Simulation summary

- tetragonal Ti2OsPdSb2 (I-42d, no. 122): DFT (r2SCAN) average Bader charge of Ti 1.45 e, average Bader charge of Os -1.52 e, average Bader charge of Pd -1.21 e, average Bader charge of Sb -0.08 e
- triclinic Na2C6O4Br2·4H2O (P-1, no. 2): r²SCAN+rVV10 average Bader charge of Na 0.90 e, average Bader charge of H 0.62 e, average Bader charge of C 0.58 e, average Bader charge of O -1.24 e, average Bader charge of Br -0.11 e